Q: What does r²SCAN give for RbKIn2O2 (space group Cm, no. 8)?
A: The average Bader charge of Rb is 0.76 e, the average Bader charge of K is 0.80 e, the average Bader charge of In is 0.57 e and the average Bader charge of O is -1.35 e.

Q: What does r²SCAN give for Ti8BiSb2 (space group C2/m, no. 12)?
A: The Vzz(Bi) is 15.7 ×10²¹ V/m², the electric field gradient asymmetry η at the bismuth nucleus is 0.23, the Bi quadrupolar coupling constant CQ (absolute value) is 160 MHz, the maximum bismuth nuclear quadrupole resonance (NQR) frequency is 26.6 MHz, the Vzz(Sb) is 4.98 ×10²¹ V/m² and the electric field gradient asymmetry η at the antimony nucleus is 0.20.